DFT results

DFT-r2SCAN run on VTiLi4O6 (No. 15) (remark: another spin order may be lower) finished: total magnetic moment = 1.00 μB per formula unit
r²SCAN+rVV10 run on In4Tl2O7 (No. 147) finished: total magnetic moment = 0.00 μB per formula unit
optB86b-vdW run on Mn5Au (Cmmm) finished: total magnetic moment = 0.00 μB per formula unit
DFT-r2SCAN run on EuAg2Au3 (P6/mmm) (remark: another spin order may be lower) finished: total spin moment per formula unit = 7.13 μB
r²SCAN+U run on RhCoF6 (No. 2) finished: magnetic moment = 4.0 μB/formula unit
DFT-r2SCAN run on Cr2TaB4 (No. 71) finished: M_tot = 0.00 μB per formula unit
DFT-r2SCAN run on IrRu3Zr2 (No. 194) (remark: the magnetic order is undecided) finished: magnetic moment = 0.38 μB/formula unit
SCAN run on CrF2 (No. 14) (remark: in its own antiferromagnetic order) finished: net magnetisation per formula unit = 0.00 μ_B